Calculated properties

According to r2SCAN+D4, LaCa$_{3}$ (Pm$\bar{3}$m) (remark: doubtful) has a DOS within ~0.4 eV of E$_{F}$ of 1.613 states/eV per atom.

According to r²SCAN, H$_{3}$O$_{5}$LiSe (Cc) has a crystallographic density D$_{x}$ of 2.42 g cm⁻³, a formation energy ΔE$_{cp}$ relative to the most competing phases of 20 meV per atom and an atomisation energy per atom of 3.65 eV per atom.

According to r2SCAN, static, by perturbation theory, ReLuSrH$_{6}$ (F$\bar{4}$3m) has a static Kurtz–Perry effective NLO coefficient d$_{KP}$ of 19.67 pm/V and a maximum static SHG coefficient for parallel polarizations of 26.88 pm/V.

At the LDA level, In$_{2}$Se$_{2}$HI (Pmm2) (using the Y$_{2}$Se$_{2}$HI cell parameters) shows a DOS within ~0.2 eV of E$_{F}$ of 0.542 states/eV per atom.

At the optB88-vdW level, Be$_{2}$HgP$_{2}$ (P$\bar{3}$m1) shows a volume of 16 Å3/atom.

According to r²SCAN, TiZrSrO$_{5}$ (Pmn2$_{1}$) has a computed direct band gap of 3.09 eV.

At the r²SCAN level, BaLiHS (P4/nmm) shows a volume of 20 Å3/atom.

According to r²SCAN, YBiMoO6 (Pca21) has a crystallographic density D$_{x}$ of 6.57 g cm⁻³ and an atomisation energy per atom of 5.69 eV per atom.